Calculated properties

NbVO<sub>4</sub> (No. 65) / vdW-DF2 / volume of the unit cell (12 atoms): 141.1 Å³
Ir<sub>4</sub>Zn<sub>3</sub>Al (No. 229) / r²SCAN / cell volume: 215.8 Å³ / number of formula units Z: 2 / volume per atom: 13.49 Å³
LiBa2AgH6 (P4/mmm) / r²SCAN / unit cell volume: 134.4 Å³ / number of atoms in the cell: 10
Ag2Hg2P2Se5S3 (P1) / r²SCAN / unit cell volume: 340.9 Å³ / number of atoms in the cell: 14
CdZnSi<sub>4</sub>O<sub>10</sub> (No. 38) / PET-OMat-S (machine-learned potential) / unit cell volume: 331.8 Å³ / number of formula units Z: 2
NaLaVO4 (I4mm) / SevenNet-l3i5 (machine-learned potential) / volume of the conventional unit cell: 183.9 Å³ / number of atoms in the cell: 14
YScCS (R3m) / r²SCAN / cell volume V (hexagonal axes, Z = 3): 205.6 Å³
Na<sub>2</sub>NiO<sub>2</sub> (No. 36) / HSE06+D3 / conventional cell volume (Z = 4): 221.4 Å³
WCuAl (No. 151) / SevenNet-l3i5 (machine-learned potential) / unit cell volume (Z = 3): 129.3 Å³
Sc<sub>4</sub>SbTe<sub>4</sub> (No. 87) / PBEsol / unit cell volume: 477.8 Å³ / number of formula units Z: 2
manganese trichloride (No. 15) / r2SCAN+U+rVV10 / cell volume: 345.6 Å³ / number of formula units Z: 4
La2MnAuAl6 (P4mm) / PBE / cell volume: 209.4 Å³ / number of formula units Z: 1